## Sr4PdAu3Zn4 (space group Pm)
DFT-PBEsol results
unit cell volume: 269.9 Å³
number of formula units Z: 1

## Na2CrSe3 (space group C2/m)
DFT (r2SCAN) results
unit cell volume: 524.4 Å³
number of formula units Z: 4

## monoclinic SnMgNd2O6 (space group P21/c)
DFT (r2SCAN) results
unit cell volume (20 atoms): 253.0 Å³

## LuOBr (space group P4/nmm)
HSEsol results
unit cell volume: 119.0 Å³
number of formula units Z: 2

## monoclinic AlMg3N3 (space group P2/m)
DFT (r2SCAN) results
unit cell volume: 164.9 Å³
number of formula units Z: 2
volume per atom: 11.78 Å³

## Ba2TiRuO6 (space group Amm2)
PBEsol+U results
remark: doubtful
unit cell volume (20 atoms): 252.0 Å³

## tetragonal SnCdSe2 (space group P4mm)
r2SCAN+rVV10 results
unit cell volume: 108.9 Å³
number of atoms in the cell: 4

## perovskite RuYO3
r2SCANh results
unit cell volume: 227.6 Å³
number of atoms in the cell: 20
volume per atom: 11.38 Å³

## Cu2Si3P5 (space group Imm2)
DFT (r2SCAN) results
unit cell volume: 354.2 Å³
number of atoms in the cell: 20

## tetragonal CoTa2 (space group I4/mcm)
EAM (force field) results
unit cell volume (Z = 4): 188.8 Å³

## hexagonal SiGe (space group P63/mmc)
GFN1-xTB (tight binding) results
unit cell volume: 74.30 Å³
number of formula units Z: 2
volume per atom: 18.57 Å³

## Nd7Th (space group Fm-3m)
r2SCAN+rVV10 results
unit cell volume: 1095 Å³
number of atoms in the cell: 32
volume per atom: 34.21 Å³